formula  space group  theory  result
Mn2FeRh9  #123  r2SCAN  shortest Fe–Rh bond length 2.66 Å; shortest Rh–Rh distance 2.66 Å; shortest Mn–Rh bond length 2.68 Å
KAuF5  #2  r2SCAN  shortest Au–F bond length 1.91 Å; shortest K–F bond length 2.64 Å
TiNiZn3  #221  r2SCAN  shortest Ni–Zn bond length 2.48 Å; shortest Ti–Zn bond length 2.65 Å; shortest Zn–Zn distance 2.65 Å
K3Pr2AcSe6  C2/m  r2SCAN+rVV10  shortest Pr–Se bond length 3.01 Å; shortest Ac–Se bond length 3.10 Å; shortest K–Se bond length 3.27 Å
Ca2B2O5  #14  r2SCAN  shortest B–O bond length 1.35 Å; shortest Ca–O bond length 2.28 Å
LiPbPuBr6  #163  r2SCAN+rVV10  shortest Li–Br bond length 2.73 Å; shortest Pu–Br bond length 2.87 Å; shortest Pb–Br bond length 3.02 Å
ZrMnSb2  C2/m  r2SCAN  shortest Mn–Sb bond length 2.67 Å; shortest Zr–Sb bond length 3.01 Å
Ba3SrMg2Si4O14  #8  r2SCAN  shortest Si–O bond length 1.60 Å; shortest Mg–O bond length 1.95 Å; shortest Sr–O bond length 2.52 Å; shortest Ba–O bond length 2.65 Å
ScPtP  P21/m  r2SCAN  shortest Pt–P bond length 2.39 Å; shortest Sc–P bond length 2.65 Å
Sc3S  #63  r2SCAN  shortest Sc–S bond length 2.67 Å
RbCaUCl6  #163  r2SCAN+U  shortest Ca–Cl bond length 2.74 Å; shortest U–Cl bond length 2.78 Å; shortest Rb–Cl bond length 3.32 Å
Sc5Mn  #12  r2SCAN  shortest Sc–Mn bond length 2.86 Å; shortest Sc–Sc distance 3.13 Å
In2S3  Pbam  r2SCAN+rVV10  shortest In–S bond length 2.43 Å
Ca2Rh4CuSb3  #115  r2SCAN  shortest Rh–Sb bond length 2.55 Å; shortest Rh–Cu bond length 2.57 Å; shortest Ca–Rh bond length 3.23 Å
V5Se8  #12  r2SCAN  shortest V–Se bond length 2.42 Å
K4Pa3UN8  R-3m  r2SCAN  shortest U–N bond length 2.29 Å; shortest Pa–N bond length 2.31 Å; shortest K–N bond length 2.99 Å
La3Pd2Au4  #12  r2SCAN  shortest Pd–Au bond length 2.69 Å; shortest La–Pd bond length 3.12 Å
BaYb2I6  #162  r2SCAN+rVV10  shortest Yb–I bond length 3.10 Å; shortest Ba–I bond length 3.43 Å
Ru3Be17  #204  r2SCAN  shortest Be–Be distance 2.04 Å; shortest Ru–Be bond length 2.38 Å
NaSH  P21/m  r2SCAN  shortest H–S bond length 1.35 Å; shortest Na–S bond length 2.87 Å
CsCuTiSe3  #11  r2SCAN+rVV10  shortest Cu–Se bond length 2.39 Å; shortest Ti–Se bond length 2.49 Å; shortest Cs–Se bond length 3.51 Å
MgMnO2  #11  r2SCAN+U  shortest Mg–O bond length 2.11 Å; shortest Mn–O bond length 2.19 Å
Y6SnS4  #63  r2SCAN  shortest Y–S bond length 2.68 Å; shortest Y–Sn bond length 3.05 Å
Ti8C3O3N  R-3m  r2SCAN  shortest Ti–C bond length 2.07 Å; shortest Ti–N bond length 2.09 Å; shortest Ti–O bond length 2.18 Å